Computed values

cubic Cs₄CoH₆ in Im3̄m, no. 229 | r²SCAN+rVV10 | crystallographic density D_x 3.31 g/cc | signed distance to the hull of all other phases (positive above) 73 meV/atom | atomization energy per atom 2.23 eV per atom | density of states at the Fermi level 0.18 per eV per atom